manganese ruthenium arsenide MnRu2As [No. 225] by r2SCAN+SOC → Ru orbital moment for magnetization along [1 1 −1] -0.012 μ_B, Ru orbital moment for magnetization along [1 −1 0] -0.001 μ_B
KLiAgF6 [C2] by r2SCAN+SOC → m_L(Ag) with the spin axis along [1 0 −0.64] 0.004 μ_B, orbital moment μ_L of Ag for b-axis magnetisation 0.067 μ_B